Computed values

According to r2SCAN+rVV10, C10H4O9Sr2 [C2/c, monoclinic] has an elastic constant (C11) of 123 GPa, an elastic constant (C12) of 56.6 GPa, an elastic constant (C13) of 33.9 GPa, an elastic constant (C22) of 162 GPa, an elastic constant (C23) of 41.6 GPa and an elastic constant (C33) of 59.8 GPa.

At the DFT (r2SCAN) level, Ge2ON2(100) surface [Cmc21, orthorhombic] (outermost layer half a layer of O, subsurface Ge) shows an outer atoms move out from slab middle (O) of 0.11 Å.

At the hybrid DFT (HSE06) level, Cs2TlCrI6 [Fm-3m] shows a calculated least direct gap of 1.90 eV and a calculated band gap with spin-orbit coupling of 1.63 eV.

At the r2SCAN+rVV10 with HSE06 band edges level, F-43m LiAlSi(110) on C2/c Ba2ZnO3(010) shows a valence offset (film less substrate) of 0.95 eV and a conduction offset (film less substrate) of -3.05 eV.

According to DFT (r2SCAN), Sr2ScS3 [P-3m1, trigonal] has a states at the Fermi level of 0.32 per eV per atom.

According to HSE06+D3, AuC2N3 [Cmcm, orthorhombic] (biaxially strained by +1.2% in the (001) plane) has a longest distance from Au to its first shell of neighbours of 1.953 Å and a strain normal to the (001) plane of -0.203 %.

At the r2SCAN+rVV10 level, C10H12N6O4S2 [P-1] shows a calculated band gap of 3.55 eV.

At the r2SCAN+rVV10 level, Ti(0001) on TaN(001) (rock salt structure) shows a spacing of 1.29 Å.

According to r2SCAN+rVV10, C24H20Cd2Cl2N12O2 [P-1, triclinic] has a volume of 11.3 Å³/atom.

According to r2SCAN+rVV10 with HSE06 band edges, Zr-terminated SrZrO3 (010) (orthorhombic perovskite structure) with a W (110) overlayer has an electron barrier of 1.61 eV.

According to r2SCAN+rVV10, GaSeBr7 [Pc, monoclinic] has a mean Bader basin volume (Ga) of 12.6 Å³, a mean Bader basin volume (Se) of 18.1 Å³ and a mean Bader basin volume (Br) of 37.0 Å³.

At the DFT (r2SCAN) level, ScAlCO [R-3m] shows a strongest infrared line of 608 cm-1, a strongest infrared line's intensity of 3102 km/mol, a total infrared intensity of 6506 km/mol and a highest polar longitudinal frequency of 785 cm-1.